Computed values

Q: What does r2SCAN+rVV10 and r2SCAN give for C6H6CuN5 (space group Pmmn)?
A: The electron Fröhlich parameter αe is 4.13, the stabilisation energy of the electron polaron is 94 meV, the polaron effective mass m*p (electron) is 9.5 m₀ and the averaged LO-phonon energy ELO is 21 meV.

Task: estimate the r²SCAN result for terbium mononitride (TbN) (space group No. 225).
Answer: electron Fröhlich parameter αe 0.511, stabilisation energy of the electron polaron 32 meV, polaron effective mass m*p (electron) 0.19 m₀, hole Fröhlich coupling constant 0.798, Eb (hole polaron) 51 meV and m_pol (holes) 0.55 m₀

Q: What does r²SCAN give for MgHgS2 (space group I-42d)?
A: The electron Fröhlich parameter αe is 1.08, the stabilisation energy of the electron polaron is 29 meV, the polaron effective mass m*p (electron) is 0.26 m₀, the hole Fröhlich coupling constant is 2.26 and the Eb (hole polaron) is 62 meV.

Q: What does r²SCAN give for Ba1 Ca1 O6 Se1 Sr1 (space group No. 216)?
A: The electron Fröhlich parameter αe is 2.62, the stabilisation energy of the electron polaron is 148 meV, the polaron effective mass m*p (electron) is 0.93 m₀, the hole Fröhlich coupling constant is 5.32, the Eb (hole polaron) is 314 meV and the averaged LO-phonon energy ELO is 54 meV.

Task: estimate the r²SCAN result for zirconium germanate (ZrGeO4) (space group No. 141).
Answer: electron Fröhlich parameter αe 2.01, stabilisation energy of the electron polaron 154 meV, polaron effective mass m*p (electron) 1.0 m₀, hole Fröhlich coupling constant 4.17, Eb (hole polaron) 330 meV and averaged LO-phonon energy ELO 75 meV

Q: What does r²SCAN give for O6 Rb1 Te2 Y1 (space group No. 62)?
A: The electron Fröhlich parameter αe is 4.82, the stabilisation energy of the electron polaron is 216 meV, the hole Fröhlich coupling constant is 5.02, the Eb (hole polaron) is 229 meV and the averaged LO-phonon energy ELO is 42 meV.

Q: What does r²SCAN give for half-Heusler ScPtSb?
A: The electron Fröhlich parameter αe is 0.238, the stabilisation energy of the electron polaron is 5.8 meV, the polaron effective mass m*p (electron) is 1.2 m₀, the hole Fröhlich coupling constant is 0.135, the Eb (hole polaron) is 3.3 meV and the m_pol (holes) is 0.39 m₀.

Q: What does r²SCAN give for B6 O12 Se1 Zn4 (space group No. 217)?
A: The electron Fröhlich parameter αe is 1.61, the stabilisation energy of the electron polaron is 134 meV, the polaron effective mass m*p (electron) is 0.65 m₀, the hole Fröhlich coupling constant is 3.97 and the Eb (hole polaron) is 341 meV.